Calculated properties

formula; symmetry; functional; Debye temperature (elastic) [K]
ordered Sr0.5Ba0.5Br; R-3m, rhombohedral; DFT-PBEsol; 108.0